DFT results

Compound  Symmetry  Functional  Density of states at the Fermi level [per eV per atom]
monoclinic Y₃Ir₂Ge₄ (yttrium iridium germanide)  #12  r2SCAN meta-GGA  0.43